Calculated properties

- YScSn (I4/mmm): r2SCAN meta-GGA unit-cell volume (12 atoms) 319.1 Å³
- TlBiTe2 (thallium bismuth ditelluride) (R-3m): r2SCAN+rVV10 cell volume V (hexagonal axes, Z = 3) 418.1 Å³
- RbF (rubidium fluoride) (Fm-3m): MACE-MPA-0+D3(BJ) (machine-learned potential) unit-cell volume (Z = 4) 179.3 Å³
- α-quartz GeO2 (P3121): MACE-MPA-0 (machine-learned potential) conventional cell volume 129.3 Å³, number of formula units Z 3